{"compound": "Al2GaBiS6", "space_group": "#15", "system": "evaluated at temperature T = 300 K", "method": "r2SCAN+rVV10", "grain-interior phonon thermal conductivity parallel to a at 100 nm grain size [W/m·K]": 0.61, "single-grain lattice thermal conductivity κl (b axis, 100 nm grain) [W/m·K]": 0.89, "lattice thermal conductivity along the c axis within a single 100 nm grain [W/m·K]": 1.8}